Calculations on GdVO3 (Pc, monoclinic) with r2SCAN+U shifted to the HSE06 gap yield a calculated blueshift of the absorption onset from the bandgap of 0.29 eV, an absorption threshold for vertical transitions at α = 10 μm⁻¹ of 2.94 eV, a direct absorption coefficient at 589 nm of 0.054 per μm and an ideal solar cell efficiency for a 0.5 μm thick absorber with direct absorption only of 13.5 %.